1. Pd₂CuGa in Fm-3m, #225: r2SCAN meta-GGA unscreened plasma energy of free electrons 7.22 eV, plasmonic quality −ε1/ε2 at 633 nm 0.61, sunlight absorbed by an opaque piece 32 %, daylight through a 10 nm film 39 %, mean interband ε2 from 800 to 2500 nm 16
2. tetragonal Ga₂AsP(001) [zincblende (100)] covered by cubic AlP(100), lattice match 4: r2SCAN+rVV10 (remark: not checked against measurements) valence offset (film less substrate) -0.92 eV, conduction offset (film less substrate) -0.43 eV
3. NaFeVSe₃ in P2₁/m, #11: r2SCAN meta-GGA mean Bader charge (Na) 0.87 e, mean Bader charge (Fe) 0.72 e, mean Bader charge (V) 1.39 e, mean Bader charge (Se) -0.99 e
4. ZnGeF₆ in R-3, #148: r2SCAN meta-GGA mean phonon frequency (Zn) 186 cm-1, mean phonon frequency (Ge) 316 cm-1, mean phonon frequency (F) 336 cm-1
5. TeO3 in R-3c, C on O's site, in equilibrium with the phases into which the crystal would decompose: r2SCAN with HSE06 band edges (remark: further charges may be stable) formation energy with Fermi level at valence band top (charge -2) 13.68 eV
6. melanothallite (Cu₂OCl₂): r2SCAN meta-GGA rms displacement along one axis at 298 K (Cu) 0.111 Å, rms displacement along one axis at 298 K (O) 0.108 Å, rms displacement along one axis at 298 K (Cl) 0.144 Å
7. In₁₅SnBi₄ in P4/mmm, #123: r2SCAN+rVV10 mean Bader charge (In) 0.09 e, mean Bader charge (Sn) -0.17 e, mean Bader charge (Bi) -0.29 e
8. NaAuH2 in R-3m: r2SCAN meta-GGA distance to the next valence band 1.34 eV